First-principles data

ordered Hf0.8Zr0.2N (I4/m, #87) by r2SCAN => energy above hull 43 meV/atom, cohesive energy 7.40 eV/atom, states at Fermi level 0.30 per eV per atom, unenhanced Sommerfeld coefficient 1.42 mJ/(mol K²), density 12.44 g/cm³, formation energy with spin-orbit coupling -1.890 eV/atom
Ga2IrBa (P63/mmc, #194) by r2SCAN => energy above hull 37 meV/atom, cohesive energy 4.29 eV/atom, states at Fermi level 0.72 per eV per atom, unenhanced Sommerfeld coefficient 6.76 mJ/(mol K²), density 8.24 g/cm³, formation energy with spin-orbit coupling -0.578 eV/atom
MnTaB3 (Cmcm, #63) by r2SCAN => energy above hull 16 meV/atom, cohesive energy 6.58 eV/atom, states at Fermi level 0.26 per eV per atom, unenhanced Sommerfeld coefficient 3.10 mJ/(mol K²), density 10.01 g/cm³, formation energy with spin-orbit coupling -0.623 eV/atom
AuCa3 (P21/m, #11) by r2SCAN => energy above hull 38 meV/atom, cohesive energy 2.88 eV/atom, states at Fermi level 0.85 per eV per atom, unenhanced Sommerfeld coefficient 8.04 mJ/(mol K²), density 3.89 g/cm³, formation energy with spin-orbit coupling -0.475 eV/atom
MnCu2Na2Te4 (C2/m, #12) by r2SCAN => energy above hull 33 meV/atom, cohesive energy 3.01 eV/atom, states at Fermi level 0.44 per eV per atom, unenhanced Sommerfeld coefficient 9.36 mJ/(mol K²), density 5.47 g/cm³, formation energy with spin-orbit coupling -0.538 eV/atom
Zn4AgPd3La2 (P-4m2, #115) by r2SCAN => energy above hull 42 meV/atom, cohesive energy 3.46 eV/atom, states at Fermi level 0.51 per eV per atom, unenhanced Sommerfeld coefficient 11.9 mJ/(mol K²), density 8.16 g/cm³
ZrCrTe4 (P2/m, #10) by r²SCAN+rVV10 => energy above hull 51 meV/atom, cohesive energy 3.97 eV/atom, states at Fermi level 0.38 per eV per atom, unenhanced Sommerfeld coefficient 5.40 mJ/(mol K²), density 6.33 g/cm³, formation energy with spin-orbit coupling -0.682 eV/atom
AuNi9Ta2 (P4/mmm, #123) by r2SCAN => energy above hull 32 meV/atom, cohesive energy 5.30 eV/atom, states at Fermi level 0.25 per eV per atom, unenhanced Sommerfeld coefficient 7.2 mJ/(mol K²), density 12.45 g/cm³, formation energy with spin-orbit coupling -0.209 eV/atom